At the r²SCAN level, IKO₃ [P1] shows a conventional cell volume of 354.8 Å³ and a number of formula units Z of 4.
According to r²SCAN+U, FeO₆RuTc [C2] has a conventional cell volume of 186.8 Å³ and a number of atoms in the cell of 18.